{"formula": "NaLiSn", "sg": "P6_3/mmc", "xc": "r2SCAN+rVV10", "volumetric mass density [g/cc]": 3.70, "energy above the convex hull of competing phases [meV/atom]": 80, "E_coh [eV per atom]": 2.34, "N(E_F) [per eV per atom]": 0.27}